Simulation summary

According to DFT-r2SCAN, GaPb3 (Fm-3m) has a unit cell volume (Z = 4) of 456.3 Å³ and a volume per atom of 28.52 Å³. At the DFT-HSE06 level, IrRhP4 (Pc, No. 7) shows a unit cell volume of 178.6 Å³ and a number of atoms in the cell of 12. At the r2SCAN+U+rVV10 level, Cs2RbMn2Cl7 (I4/mmm, No. 139) shows a unit cell volume (Z = 2) of 690.0 Å³. At the DFT-r2SCAN level, KTaN2 (I-42d, No. 122) shows a unit cell volume of 293.6 Å³ and a number of formula units Z of 4. According to r2SCAN+U, BaFe2F8 (C2, No. 5) has a unit cell volume (22 atoms) of 305.8 Å³. At the r2SCAN0 level, CuAuZnGeSe4 (I-4, No. 82) shows a unit cell volume (16 atoms) of 366.1 Å³. At the DFT-r2SCAN level, La2WCrC3 (Cm) shows a unit cell volume (14 atoms) of 224.0 Å³. At the DFT-PBEsol level, YCo5 (P6/mmm, No. 191) shows a unit cell volume of 78.59 Å³ and a number of atoms in the cell of 6. According to r2SCAN+rVV10, Sc6Ru7Al16 (Fm-3m, No. 225) has a unit cell volume of 1857 Å³ and a number of atoms in the cell of 116. According to PET-MAD-S 1.6+D3(BJ) (machine-learned potential), BaYS2F (P4/mmm, No. 123) has a unit cell volume (5 atoms) of 123.2 Å³. According to rVV10, Zr2PtS2Se4 (P3m1, No. 156) has a unit cell volume (Z = 1) of 213.0 Å³. According to DFT-r2SCAN, MgPbGeSnSe4 (Imma, No. 74) has a unit cell volume of 806.5 Å³ and a number of formula units Z of 4. At the DFT-PBEsol level, Mn7As3P (Amm2, No. 38) shows a unit cell volume (Z = 2) of 281.5 Å³ and a volume per atom of 12.79 Å³. According to DFT-PBEsol, Ga3AsN2 (I-4m2, No. 119) has a unit cell volume of 174.4 Å³ and a number of formula units Z of 2. At the vdW-DF2 level, Lu5Sn3 (P6_3/mcm, No. 193) shows a unit cell volume (Z = 2) of 451.4 Å³. At the r2SCAN+rVV10 level, TaWTe4 (C2/m, No. 12) shows a unit cell volume (24 atoms) of 627.4 Å³.